- cubic Y2O3 (Ia-3), Hf on Y's site next to Hf on Y's site: HSE transition level above valence band (+2/+1) 4.91 eV, transition level below conduction band (+2/+1) 0.75 eV, transition level above valence band (+1/0) 5.02 eV, transition level below conduction band (+1/0) 0.64 eV, transition level above valence band (0/-1) 5.33 eV, transition level below conduction band (0/-1) 0.33 eV
- NdBa2SbO6 (No. 148), Zr at the Nd position: DD-RSH-CAM (remark: 4f levels left out) transition level above valence band (+1/-1) 5.34 eV, transition level below conduction band (+1/-1) 1.80 eV, transition level above valence band (-1/-3) 5.40 eV, transition level below conduction band (-1/-3) 1.74 eV
- In2O(PO4) (P-1), interstitial H: HSE (remark: further charges may be stable) transition level above valence band (+1/0) 3.03 eV, transition level below conduction band (+1/0) 0.32 eV
- YAgTe2 (P-421m), Mg on Y's site: r²SCAN+rVV10 with HSE06 band edges transition level above valence band (0/-1) 0.02 eV, transition level below conduction band (0/-1) 1.43 eV
- Bi2ZnBa2 (No. 72), Ba vacancy: r²SCAN+rVV10 with HSE06 band edges transition level above valence band (0/-1) 0.01 eV, transition level below conduction band (0/-1) 0.54 eV, transition level above valence band (-1/-2) 0.04 eV, transition level below conduction band (-1/-2) 0.51 eV
- CaY2S4 (Pnma), Mg on Y's site, site 4c at 0.39 0.25 0.92: r²SCAN with HSE06 band edges (remark: further charges may be stable) transition level above valence band (0/-1) 0.33 eV, transition level below conduction band (0/-1) 2.14 eV
- ZrS2 (No. 186), Sc at the Zr position: HSE (remark: further charges may be stable) transition level above valence band (+1/-1) 0.04 eV, transition level below conduction band (+1/-1) 1.75 eV
- sulvanite-type VCu3Te4 (No. 215), Sb at the Te position: r²SCAN+rVV10 with HSE06 band edges transition level above valence band (0/-1) 0.17 eV, transition level below conduction band (0/-1) 0.92 eV